First-principles data

We ran r²SCAN on PbTl2Ca (space group P4/mmm, #123) and found that its total solar absorptance of a smooth, flat surface is 18 %, its negative of the ratio of the real to the imaginary part of the permittivity at 532 nm is 1.75, its power reflection coefficient at 532 nm is 79 %, its T_vis (daylight, 10 nm thick film) is 27 %, its variation of reflectance R with polarisation at 532 nm is 4 points and its principal plasma energy ratio ħω_p,mid/ħω_p,max is 0.98. We ran r²SCAN on titanium silicocarbide MAX phase and found that its total solar absorptance of a smooth, flat surface is 46 %, its negative of the ratio of the real to the imaginary part of the permittivity at 800 nm is 0.00, its power reflection coefficient at 800 nm is 55 %, its T_vis (daylight, 10 nm thick film) is 22 % and its variation of reflectance R with polarisation at 800 nm is 8 points.